Simulation summary

## Ni2TiIn (space group Fm-3m)
PBEsol results
phonon-limited resistivity at 300 K: 62.6 μΩ cm

## barium iodide (BaI2) (space group Pmn21, No. 31)
r²SCAN+rVV10 results
density: 4.53 g/cm³
cohesive energy: 3.76 eV/atom
experiment: BaI2 (Pnma): cohesive energy 3.55 eV per atom (heats of formation); BaI2 (orthorhombic, Pnma): density 5.15 g/cm³ (298 K)